* MoPt2-type Pt2W, neutral platinum vacancy defect, Pt-rich conditions: DFT (r2SCAN) formation energy E_f 2.29 eV
* Ga5In2PAs6 in R3m, neutral interstitial oxygen, relative to the pure elements, supercell of 42 atoms: r2SCAN+D3(BJ)-ATM (remark: doubtful: it includes the strain energy of another functional's geometry) formation energy E_f -1.19 eV
* Sc2Cu2In intermetallic in P4/mbm, neutral copper vacancy defect, Cu-rich conditions: DFT (r2SCAN) formation energy E_f 0.87 eV
* Hf2SnS6, neutral Hf vacancy in a sheet, 36-atom cell, from the pure elements: hybrid DFT (HSE06) formation energy E_f 7.56 eV
* Hf5CuZn4 in P4/mmm, neutral Zn vacancy (site 1 of 2), 40-atom cell, from the pure elements: DFT (PBEsol) formation energy E_f 1.79 eV
* tantalum molybdenum aluminum nitride Ta2MoAlN2 in P4/nmm, neutral aluminum vacancy defect, relative to the pure elements, supercell of 48 atoms: DFT (PBEsol) (remark: doubtful) formation energy E_f -0.24 eV
* Pd7Cu4In intermetallic in P-1, neutral palladium vacancy defect (site 3 of 4), relative to the pure elements, supercell of 24 atoms: MACE-MPA-0 (machine-learned potential) formation energy E_f 1.19 eV
* Ca3Pt2Ga2 intermetallic in Pbcm, neutral gallium vacancy defect, gallium-rich environment, lattice site 4d at (x, y, z) = (0.36, 0.59, 0.25): DFT (r2SCAN) formation energy E_f 1.99 eV